First-principles data

r²SCAN run on tetragonal PaCoRuSi₂ (I4̄m2) finished: magnetic moment = 0.00 μB/formula unit
GGA-PBEsol run on KLiIrCl6 (P312) (remark: another spin order may be lower) finished: magnetic moment = 1.00 μB/formula unit
WC run on triclinic Sr₂LaRuO₆ (P1̄) (remark: not the ground state) finished: magnetic moment = 3.0 μB/formula unit
r²SCAN run on Ta4Co3Au2 (I4/mcm) (remark: the magnetic order is undecided) finished: magnetic moment = 0.00 μB/formula unit
GGA-PBE run on cubic Li₂MnCd₂Si₃ (Pn3̄m) (remark: another spin order may be lower) finished: magnetic moment = 4.28 μB/formula unit
r²SCAN run on BaGeC2 (Cmcm) finished: magnetic moment = 0.00 μB/formula unit
r2SCAN+rVV10 run on monoclinic LiClF₂ (C2) finished: magnetic moment = 0.00 μB/formula unit
r2SCAN+rVV10 run on monoclinic AgIn₃As₂Te₂ (C2) finished: magnetic moment = 0.00 μB/formula unit